Computed values

FeV₂NbTi₂ (C2/m), -4.5% biaxial strain in the (100) plane, other dimensions held
functional: DFT (LDA)
calculated VBM–CBM gap: 0.00 eV

Ba2ScPd7P3 (I-4m2)
functional: DFT-r2SCAN
calculated VBM–CBM gap: 0.00 eV

C₈H₁₄NO₇V (P-1)
functional: DFT-HSE06
calculated VBM–CBM gap: 3.46 eV

LaY2In (Immm)
functional: DFT-r2SCAN
calculated VBM–CBM gap: 0.00 eV

Cs2Hg3S4 (Ibam)
functional: B3LYP
calculated VBM–CBM gap: 2.99 eV
experimental value: band gap 2.81 eV (direct)

NbSe (niobium monoselenide) (Cmcm)
functional: DFT-HSE06
calculated VBM–CBM gap: 0.00 eV

TlHCl (I4/mmm)
functional: DD-r²SCANH
calculated VBM–CBM gap: 5.69 eV

Rb4NaHg3F12 (Im-3m)
functional: DFT-HSE06
calculated VBM–CBM gap: 0.00 eV

TmErRb₂Se₄ (P2/m)
functional: r²SCAN+rVV10
remark: 4f levels left out
calculated VBM–CBM gap: 2.27 eV

MgMoTiC (P6₃mc), on the lattice of TiMoInC
functional: HISS
calculated VBM–CBM gap: 0.00 eV

Sn₄Pd₇NiHf₄ (P-43m)
functional: DFT-HSE06
calculated VBM–CBM gap: 0.00 eV

InKSbH (R3m), (11-20) facet, 11.3 Å film
functional: DFT-HSE06
calculated VBM–CBM gap: 1.78 eV

CuKC₂ (P4/mmm)
functional: DFT-HSE06
calculated VBM–CBM gap: 2.99 eV

V₂CrNa₃Te₆ (C2/m)
functional: DFT-HSE06
calculated VBM–CBM gap: 0.00 eV

Y₂CN₃Br (Cmmm)
functional: DFT-HSE06
calculated VBM–CBM gap: 2.89 eV

ZrSrTeO₆ (P312)
functional: r²SCAN0
calculated VBM–CBM gap: 5.88 eV

Ti₂K₄NH₂OF₁₅ (P1)
functional: GW (G₀W₀@r²SCAN)
calculated VBM–CBM gap: 7.17 eV

Ni₈Fe₃Mn (Fmmm)
functional: DFT-HSE06
calculated VBM–CBM gap: 0.00 eV

Zn₅Cu₆Hf (Cmmm)
functional: DFT-r2SCAN
calculated VBM–CBM gap: 0.00 eV

CuCsS₄ (P2₁2₁2₁)
functional: DFT-HSE06
calculated VBM–CBM gap: 2.85 eV

ordered Hg₀.₂Mg₀.₈S (I-4), +3% uniaxial strain along [110]
functional: PBEsol+D3
calculated VBM–CBM gap: 2.37 eV

Si7Ge9 (P3m1)
functional: DFT-HSE06
calculated VBM–CBM gap: 0.75 eV

ordered ReSe₀.₅S₁.₅ (P-1)
functional: DFT-HSE06
calculated VBM–CBM gap: 1.62 eV

CsCdAs (P4/nmm)
functional: evGW0@r²SCAN
calculated VBM–CBM gap: 0.82 eV

Ca2Pt4GaSi3 (P-4m2)
functional: DFT-r2SCAN
calculated VBM–CBM gap: 0.00 eV

MnCo₃La₄O₁₂ (P-1)
functional: DFT-r2SCAN
calculated VBM–CBM gap: 0.00 eV

Lu₂TeO₆ (lutetium tellurate) (P4₂/mnm)
functional: DD-r²SCANH with spin-orbit coupling
calculated VBM–CBM gap: 5.89 eV

PdAuSb (P2₁3)
functional: sX-LDA
calculated VBM–CBM gap: 0.00 eV

ZnBe₅Sr₃As₆ (P31m)
functional: r²SCANh
calculated VBM–CBM gap: 1.31 eV

MnCuRb₂Cl₅ (Cmc2₁)
functional: r²SCAN+U+rVV10
calculated VBM–CBM gap: 2.23 eV

FeMoV₃Ti₃ (R-3), 2 + 2 superlattice
functional: v2-sregTM
calculated VBM–CBM gap: 0.00 eV

NiHfSi₂ (Pmn2₁)
functional: DFT-HSE06
calculated VBM–CBM gap: 0.00 eV